First-principles data

triclinic C4H13GaN2 (space group P-1) | r2SCAN+rVV10 | computed least direct gap 4.39 eV
beta-OsP4 (space group P-1) | r2SCAN meta-GGA | lattice constant a 4.735 Å | lattice constant b 7.175 Å | lattice constant c 7.568 Å
trigonal KSm2AsS2 (space group P-3m1) | r2SCAN+rVV10 (remark: 4f moments left out) | magnetic moment 0.00 μB/atom
orthorhombic CoBe2B (space group Pnma) | r2SCAN meta-GGA | volume 7.6 Å³/atom